Formula  Symmetry  Functional  Unit cell volume [Å³]  Number of atoms in the cell
Au2CuAs  P4/mmm  r2SCAN  66.99  4